r2SCAN meta-GGA gives the (101) surface plane of NbSn (Pnma, No. 62) (remark: on (101), with the saddle 0.24 eV below the gas) an activation barrier E<sub>a</sub> for dissociative adsorption of H<sub>2</sub>O(g) calculated with the r2SCAN functional of 0.00 eV. r2SCAN meta-GGA gives the (110) surface plane of TaNb<sub>2</sub>Mo<sub>2</sub> (I4/mmm, No. 139) (remark: on (110), with the saddle 0.49 eV below the gas) an activation barrier E<sub>a</sub> for dissociative adsorption of H<sub>2</sub>O(g) calculated with the r2SCAN functional of 0.00 eV. r2SCAN meta-GGA predicts that the (110) surface of Ni5Zn6Ga2 (I-43m) (remark: on (110), O next to Zn, H to Ni) has an activation barrier E<sub>a</sub> for dissociative adsorption of H<sub>2</sub>O(g) calculated with the r2SCAN functional of 0.47 eV, a dissociation barrier of adsorbed H<sub>2</sub>O (r2SCAN) of 0.88 eV and a r2SCAN transition-state energy for H<sub>2</sub>O dissociation of 0.47 eV.